Calculations on the lead lutetium oxide PbLu2O4 (Cmcm) with MACE-MPA-0 (machine-learned potential) yield a unit cell volume of 411.6 Å³, a number of formula units Z of 4 and a volume per atom of 14.70 Å³.
With PBE+D3(BJ), we obtain for Bi2O2Se (I4/mmm) a unit cell volume (Z = 2) of 187.9 Å³.
Calculations on the tungsten oxide WO3 (Pm-3m) with AM05 yield a unit cell volume (Z = 1) of 55.18 Å³ and a volume per atom of 13.79 Å³.
With r2SCAN, we obtain for AuSn intermetallic (Fddd) a unit cell volume (Z = 16) of 717.8 Å³.
Calculations on inverse Heusler CoMn2Si (F-43m) with MACE-MPA-0 (machine-learned potential) yield a unit cell volume of 173.5 Å³ and a number of atoms in the cell of 16.
With SevenNet-l3i5 (machine-learned potential), we obtain for Mn2ZnAl intermetallic (P4/mmm) (remark: doubtful: it relaxed to a cell whose proportions differ from the given one's by over 8%) a unit cell volume (4 atoms) of 52.08 Å³.
With PET-OMat-S (machine-learned potential), we obtain for the cobalt silicide CoSi2 (Cmce) a unit cell volume (24 atoms) of 301.2 Å³ and a volume per atom of 12.55 Å³.
Calculations on the titanium nitride TiN with PBE yield a unit cell volume (Z = 4) of 76.87 Å³.